Computed values

hexagonal GaTe (space group P63/mmc) by AMSET without the carriers' screening of phonons (r2SCAN's bands fitted to HSE06's, with spin-orbit coupling) → share of polar phonons in the pure crystal's scattering of electrons at 600 K 89 %, ratio of the best axis's peak power factor with electrons at 600 K by AMSET to the worst axis's at that doping 1.1, peak power factor with electrons at 600 K by AMSET along the best axis 29.0 μW/(cm K²), conductivity with 10¹⁹ electrons per cm³ at 600 K by AMSET 177 S/cm, mobility with 10¹⁹ electrons per cm³ at 600 K by AMSET 110 cm²/(V s)
BiGaO3(001) deposited on Bi4Ge3O12(100) by r2SCAN+rVV10 → work of separation 1.13 J/m², shortest distance across 1.79 Å, interface dipole -0.476 eV
C12H16F6O6 (space group P2_12_12, no. 18) by HSE06 → calculated band gap 7.07 eV
iridium platinum boride Ir3PtB3 (space group R-3, no. 148) by r²SCAN → states at the Fermi level 0.26 per eV per atom
scandium rhodium oxide Sc3RhO6 (space group R-3, no. 148) by r²SCAN → bulk over shear modulus 2.68, longitudinal sound speed 7.80 km/s, transverse sound speed 3.90 km/s, mean sound speed 4.37 km/s, Debye temperature 575 K, minimum lattice thermal conductivity 1.7 W/(m K)
Nd-Re compound NdRe2 (space group P6_3/mmc, no. 194) by r²SCAN → mean interband ε2 from 800 to 2500 nm 70
lanthanum actinium neptunium nitride LaAcNpN4 (space group I4mm, no. 107) by r²SCAN → electron density of states mass 1.2 m_e, effective density of conduction states at 300 K 3.4e+19 per cm³, distance to the next conduction band of its spin 0.04 eV, hole mass 1.6 m_e, hole density of states mass 2.0 m_e, effective density of valence states at 300 K 6.9e+19 per cm³
YTiBr2Cl4 (space group P1, no. 1) by r2SCAN+D3(BJ) → highest zone-centre vibration of the computed cell 313.6 cm⁻¹, largest spin moment on one atom 0.865 μB, energy of mixing from YBrCl2 and TiBrCl2 in the P1 structure 11.40 meV/atom